Computed values

We ran r2SCAN meta-GGA on Eu3O8V2 (C2) and found that its net magnetization is 1.6 μ_B/atom.
When Na3NpO4 (Fmmm) is calculated with r2SCAN+U, the net magnetization is 0.0 μ_B/atom.
When La3Sc2Sn3 (P63/mcm) is calculated with r2SCAN+rVV10, the net magnetization is 0.3 μ_B/atom.
We ran r2SCAN+U+rVV10 on Br2Fe10H2O15 (C2) and found that its net magnetization is 0.0 μ_B/atom.